Y3AlC(100) surface in Pm-3m, terminated by Y2C over YAl; r²SCAN; vacuum work function 3.25 eV
Ir5Sn7(211) surface in I4mm, terminated by a half-occupied layer of Sn over Sn and IrSn; r²SCAN; vacuum work function 4.55 eV
Co4PdAl5 in P4/mmm, (110) surface, 4.0 Å film; r²SCAN; vacuum work function 4.82 eV
YCo2BGe(100) surface in I4mm, 5.6 Å slab; r²SCAN+rVV10; vacuum work function 4.20 eV
In5Se(010) surface in Cm, 5.8 Å slab; LDA; vacuum work function 4.10 eV
Sc2Pt(001) surface in Pnma, terminated by Sc over Pt; r²SCAN; vacuum work function 3.07 eV
Zr2N2Se(10-12) surface in P63/mmc, terminated by Zr over N; r²SCAN; vacuum work function 3.91 eV
CaScO2(0001) surface in R-3m; r²SCAN; vacuum work function 3.54 eV
Tm3Pd4Ge4(114) surface in Immm; r²SCAN; vacuum work function 4.03 eV
VPd2(110) surface in Immm; r²SCAN; vacuum work function 4.56 eV
AgPdAuF6(100) surface in P42nm, terminated by F over 2 F; r²SCAN; vacuum work function 6.93 eV
TiPtSi in Pnma, (001) surface, ending in Ti over Si; r²SCAN; vacuum work function 4.27 eV
Fe4Ni3(02-1) surface in P-1; r²SCAN; vacuum work function 4.91 eV
TiCuB(110) surface in Cmcm, terminated by Ti over Ti; r²SCAN; vacuum work function 3.82 eV
Ba3ZnAl4(001) surface in Pmmn, terminated by Ba over ZnAl2; r²SCAN; vacuum work function 2.35 eV
Sc2MnFeCGe2(010) surface in Cm, 5.5 Å slab; r²SCAN (remark: doubtful); vacuum work function 4.10 eV
Ti2NiP5(101) surface in Pnma, terminated by Ni over 2 P; r²SCAN; vacuum work function 4.58 eV
CdZr4N3 in P63/mmc, (10-10) surface; r²SCAN; vacuum work function 3.12 eV
CaYMnC2 in Pnma, (010) surface; r²SCAN; vacuum work function 3.60 eV
Li3Ru2IrAl6(10-12) surface in P-3m1; r²SCAN; vacuum work function 3.88 eV
tetragonal triiron boride(100) surface in I-4, terminated by Fe over B; r²SCAN; vacuum work function 4.26 eV
ThRhSi3(101) surface in I4mm, terminated by Th over Si; r²SCAN; vacuum work function 2.43 eV
LuPt2Cu3(11-22) surface in P6/mmm; r²SCAN+rVV10; vacuum work function 4.38 eV
Y3Co3Al in Cmcm, (100) surface, ending in Y3Co3Al over Y3Co3Al; r²SCAN; vacuum work function 3.65 eV